Simulation summary

tetragonal In2PAs (space group P-4m2); GFN1-xTB (tight binding); unit cell volume: 109.0 Å³; number of formula units Z: 1
trigonal Eu2(CN2)F2 (space group P-3m1); DFT (r2SCAN); unit cell volume: 115.6 Å³; number of atoms in the cell: 7
orthorhombic Ag5Ta3F20 (space group Cmm2); hybrid DFT (HSE06); unit cell volume: 894.9 Å³; number of atoms in the cell: 56
orthorhombic Mn3TiO2N2 (space group Pmn21); r2SCAN+rVV10; unit cell volume: 198.2 Å³; number of atoms in the cell: 16
trigonal Al2NP (space group P3m1); r2SCAN+D3(BJ); unit cell volume (Z = 1): 59.04 Å³
tetragonal Dy2Au2Sn (space group P42/mnm); DFT (r2SCAN); unit cell volume (20 atoms): 462.0 Å³
orthorhombic NiThSe3 (space group Pnma); DFT (r2SCAN); unit cell volume: 449.2 Å³; number of formula units Z: 4; volume per atom: 22.46 Å³
BaAlIn2Ge (space group Imm2); HSE12s; unit cell volume: 268.5 Å³; number of atoms in the cell: 10
Zn2SiO4 (space group I-42d); SOGGA11; unit cell volume: 334.2 Å³; number of formula units Z: 4
ScMoO3 (space group P-1); hybrid DFT (HSE06); unit cell volume: 115.8 Å³; number of atoms in the cell: 10
KCaP (space group P4/nmm); PET-MAD-S 1.6 (machine-learned potential); unit cell volume: 161.7 Å³; number of atoms in the cell: 6
monoclinic CuZn2CdO4 (space group Pm); DFT (PBEsol); unit cell volume: 101.6 Å³; number of atoms in the cell: 8; volume per atom: 12.70 Å³